Computed values

| formula | space group | theory | result |
|---|---|---|---|
| Nb₆WRh intermetallic | I4/mmm, #139 | r²SCAN | density of states at the Fermi level with spin-orbit coupling 0.64 per eV per atom; E_coh with spin-orbit coupling 6.50 eV per atom |
| Ti₂Rh₃Sn₂ intermetallic | R3m, #160 | r²SCAN | density of states at the Fermi level with spin-orbit coupling 0.76 per eV per atom |
| TaNi₆Al intermetallic | P6₃/mmc, #194 | r²SCAN | density of states at the Fermi level with spin-orbit coupling 0.15 per eV per atom; E_coh with spin-orbit coupling 5.22 eV per atom |
| PdPt7Bi2P2 | I4/mmm | r²SCAN | density of states at the Fermi level with spin-orbit coupling 0.54 per eV per atom |
| PdAu₂O₄ (palladium gold oxide) | P4/ncc, #130 | r²SCAN | density of states at the Fermi level with spin-orbit coupling 0.10 per eV per atom |
| Zr₄MnBi intermetallic | Pnma, #62 | r²SCAN | density of states at the Fermi level with spin-orbit coupling 0.58 per eV per atom |
| PdRhIrO₆ (palladium rhodium iridium oxide) | P3̄1c, #163 | r²SCAN | density of states at the Fermi level with spin-orbit coupling 0.37 per eV per atom |
| Ba3Pt2Ga2 | Immm | r²SCAN | density of states at the Fermi level with spin-orbit coupling 0.58 per eV per atom |
| Sc8P3Te4S | R-3m | r²SCAN | density of states at the Fermi level with spin-orbit coupling 0.43 per eV per atom |
| Mg₁₄ZrSn intermetallic | P6̄m2, #187 | r²SCAN | density of states at the Fermi level with spin-orbit coupling 0.42 per eV per atom |
| SrScPt₂Ga₂ intermetallic | P3̄m1, #164 | r²SCAN | density of states at the Fermi level with spin-orbit coupling 0.51 per eV per atom |
| ordered Hf₂.₅Zr₂.₅Sn₃ | Amm2, #38 | r²SCAN | density of states at the Fermi level with spin-orbit coupling 0.49 per eV per atom |
| Zr₃PtGa₃ intermetallic | C2/m, #12 | r²SCAN | density of states at the Fermi level with spin-orbit coupling 0.48 per eV per atom |
| HfCo4Au | F-43m | r²SCAN | density of states at the Fermi level with spin-orbit coupling 1.02 per eV per atom |
| Th₂C₂Se | C2/c, #15 | r²SCAN | density of states at the Fermi level with spin-orbit coupling 0.30 per eV per atom |
| HfZnGa₆ intermetallic | P4/mmm, #123 | r²SCAN | density of states at the Fermi level with spin-orbit coupling 0.37 per eV per atom |
| AuGeS | Pca2₁, #29 | r²SCAN | density of states at the Fermi level with spin-orbit coupling 0.29 per eV per atom |
| Sc₅PtCu₄ intermetallic | P4/mmm, #123 | r²SCAN | density of states at the Fermi level with spin-orbit coupling 0.59 per eV per atom; E_coh with spin-orbit coupling 4.56 eV per atom |
| Ag₂Au₂Zn₅ intermetallic | C2/m, #12 | r²SCAN | density of states at the Fermi level with spin-orbit coupling 0.24 per eV per atom |
| Sr₂NiSn₃ intermetallic | Fmmm, #69 | r²SCAN | density of states at the Fermi level with spin-orbit coupling 0.48 per eV per atom |
| Hg₃Bi₄Sb₂ (mercury bismuth antimonide) | P1̄, #2 | r2SCAN+rVV10 | density of states at the Fermi level with spin-orbit coupling 0.36 per eV per atom |
| V₃Pd₂Pt₃ intermetallic | Immm, #71 | r²SCAN | density of states at the Fermi level with spin-orbit coupling 0.91 per eV per atom |
| Y2Pt3Cu | P63/mmc | r²SCAN | density of states at the Fermi level with spin-orbit coupling 0.42 per eV per atom; E_coh with spin-orbit coupling 5.60 eV per atom |
| TmPtGe₂ (thulium platinum germanide) | Immm, #71 | r²SCAN | density of states at the Fermi level with spin-orbit coupling 0.26 per eV per atom |
| MnTa₄Se₈ (manganese tantalum selenide) | P6₃/mmc, #194 | r²SCAN | density of states at the Fermi level with spin-orbit coupling 0.24 per eV per atom |
| HfPdCuZn intermetallic | F4̄3m, #216 | r²SCAN | density of states at the Fermi level with spin-orbit coupling 0.55 per eV per atom |
| YRhAu₂ intermetallic | I4/mmm, #139 | r²SCAN | density of states at the Fermi level with spin-orbit coupling 0.25 per eV per atom |
| TcOI₂ | Immm, #71 | r2SCAN+rVV10 | density of states at the Fermi level with spin-orbit coupling 0.62 per eV per atom |
| PtAu₂ intermetallic | R3̄m, #166 | r²SCAN | density of states at the Fermi level with spin-orbit coupling 0.42 per eV per atom |
| Fe₄RhIr intermetallic | C2/m, #12 | r²SCAN | density of states at the Fermi level with spin-orbit coupling 0.51 per eV per atom; E_coh with spin-orbit coupling 5.19 eV per atom |
| PbAcCu₂F₈ (lead actinium copper fluoride) | I4̄, #82 | r2SCAN+U | density of states at the Fermi level with spin-orbit coupling 0.85 per eV per atom |
| Y₄Mg₃Au₁₀ intermetallic | Cmce, #64 | r²SCAN | density of states at the Fermi level with spin-orbit coupling 0.43 per eV per atom |